Calculated properties

| compound | symmetry | case | method | remark | result | measured |
|---|---|---|---|---|---|---|
| ZrSnF6 | P2/c | - | r²SCAN+rVV10 | - | density 5.01 g/cm³; energy above competing phases -6 meV/atom; cohesive energy 5.32 eV/atom | ZrSnF6 (phase not stated): density = 4.21 g/cm³ (298 K) |
| Mg6Ni7Al16 | Fm-3m, #225 | - | DFT-r2SCAN | - | density 3.84 g/cm³; energy above competing phases -5 meV/atom; cohesive energy 3.86 eV/atom; states at Fermi level 0.29 per eV per atom | - |
| 4H-GaSe | - | two-dimensional (2D) nanosheet, 4-layer stack | r²SCAN+D3(BJ) | - | cleavage energy 0.3 J/m2 | - |
| RbW2SbO8 | Cc | - | r²SCAN+rVV10 | - | net moment 0.0 μB/atom | - |
| HfWVC3 | P3m1, #156 | - | DFT-PBEsol | without LO-TO splitting | top optical phonon 667 cm-1 | - |
| AcPtAl | P213, #198 | - | DFT-r2SCAN | - | density 9.68 g/cm³; energy above competing phases -47 meV/atom; cohesive energy 5.38 eV/atom; states at Fermi level 0.33 per eV per atom | - |
| Zn2SSe | P3m1, #156 | -1% biaxial strain parallel to (0001) | Stillinger-Weber (force field) | - | energy relative to the unstrained cell 1.857 meV/atom; mean in-plane stress, positive in tension -1.448 GPa | - |
| Ni5Te3 | I4/mmm, #139 | - | r²SCAN+rVV10 | - | volume 17 Å³/atom | - |
| Ag5(PO4)Se | P4/nmm, #129 | - | DFT-r2SCAN | - | calculated least direct gap 0.98 eV | - |
| Zr2OsPtSb2 | Pmn21 | - | r²SCAN+D3 | - | volume 21 Å³/atom | - |
| Ni2PCl | P3m1, #156 | - | DFT-PBEsol | - | energy of formation -0.2 eV/atom | - |
| Rb2ZnTiO4 | P21 | - | DFT-r2SCAN | - | net moment 0.0 μB/atom | - |
| Ba3GeN | Pnma | - | DFT-r2SCAN | - | net moment 0.2 μB/atom | - |
| rhombohedral GeTe | - | pressurized to 2 GPa | DFT-PBEsol | - | calculated band gap 0.2 eV | GeTe (R3m) at ambient pressure: optical gap = 0.8 eV (crystalline, approximate absorption edge, probably Burstein-shifted above the true gap) |
| rhombohedral Sb | R-3m | +1% uniaxial strain along [1-100], other dimensions held | DFT-r2SCAN | - | calculated band gap 0.0 eV | unstrained Sb (amorphous): band gap = 0.1 eV |
| GdCrB4 | Cmmm | - | DFT-r2SCAN | - | density 6.98 g/cm³; cohesive energy 6.03 eV/atom; states at Fermi level 0.04 per eV per atom | - |